Simulation summary

As<sub>4</sub>CePaSr<sub>2</sub> (space group P2/m) was studied in r2SCAN+rVV10, where its Ce-projected spin moment magnitude from a calculation with spin-orbit coupling equals 0.88 μ_B and its net spin moment with SOC equals 0.93 μB per formula unit.
HgCdSSe (space group Pmm2) was studied in LDA (VWN), where its calculated E<sub>gap</sub> equals 0.00 eV.
Within r²SCAN, the gallium–sulfur anti-site defect pair in gallium sesquisulfide (space group Imm2) (charge: 0) (remark: ends as another defect, in which an exchanged atom lies far from the site that it was given) is found to have an energy required to interchange two atoms on nearby lattice sites of 4.26 eV.
Within r²SCAN, Ba<sub>3</sub>O<sub>4</sub>Pb (space group C2/m) is found to have a B/G of 2.26, a longitudinal wave velocity of 3.69 km/s, a transverse elastic wave velocity v<sub>t</sub> of 1.95 km/s, a mean sound velocity v<sub>m</sub> of 2.18 km/s, a Θ<sub>D</sub> of 236 K and a κ<sub>ph</sub>,min of 0.56 W/m·K.
Within r²SCAN, AlGa<sub>3</sub>Ge<sub>2</sub>Y<sub>3</sub> (space group P-62m) is found to have a G-modulus of 23.2 GPa, an E-modulus of 63.3 GPa, a Poisson ratio of 0.36, a mass per unit volume of 5.89 g cm⁻³, a K of 76.2 GPa and a universal anisotropy index A^U of 1.9.
Within r²SCAN, CuMg<sub>4</sub>Sr (space group Pmma) is found to have an unscreened Drude plasma energy of 4.62 eV, a minimum unscreened plasma energy over polarizations of 3.26 eV, a first (lowest) plasmon energy of 10.22 eV, a negative of the ratio of the real to the imaginary part of the permittivity at 633 nm of 0.92, a solar absorptance of an opaque sample of 24 % and a luminous transmittance T<sub>lum</sub> for a 10 nm thin film of 27 %.
Within r²SCAN, ordered Sr<sub>0.5</sub>Ca<sub>2.5</sub>Cd<sub>2</sub> (space group P4/mmm) is found to have an ε<sub>1</sub> at 633 nm of -5.9 and an imaginary part of the dielectric function at 633 nm of 6.4.
Within r2SCAN+rVV10, LaOI (space group P4/nmm) is found to have a La 5d electron count per atom (filled states) of 1.3, an occupied La 5d band center relative to the valence band maximum of -2.51 eV, a La 4f electron count per atom (filled states) of 0.2, an occupied La 4f band center relative to the valence band maximum of -1.64 eV, an O 2p electron count per atom (filled states) of 4.7 and an occupied O 2p band center relative to the valence band maximum of -2.23 eV.
Within r2SCAN+rVV10, FPS<sub>3</sub> (space group Pc) is found to have a bulk elastic modulus of 12 GPa.
Within r²SCAN, Al<sub>8</sub>La (space group I4/mmm) is found to have an imaginary part of the interband dielectric function at 0.5 eV of 161, an imaginary part of the interband dielectric function at 0.75 eV of 80, an imaginary part of the interband dielectric function at 1 eV of 82, an imaginary part of the interband dielectric function at 1.25 eV of 65, an imaginary part of the interband dielectric function at 1.5 eV of 52 and an imaginary part of the interband dielectric function at 2 eV of 29.
MnO<sub>6</sub>PuSr (space group P-31c) was studied in r2SCAN shifted to the HSE06 gap, where its calculated onset energy in excess of the band gap E<sub>g</sub> equals 0.03 eV, its direct absorption edge (α = 10 μm⁻¹) equals 4.02 eV, its α<sub>dir</sub>(589 nm) equals 0.00 per μm and its ideal PCE at 0.5 μm absorber thickness (direct transitions only) equals 6.9 %.
Ba<sub>3</sub>Cl<sub>3</sub>F<sub>6</sub>In (space group P6<sub>3</sub>/m) was studied in r²SCAN, where its static dielectric constant κ equals 8.6.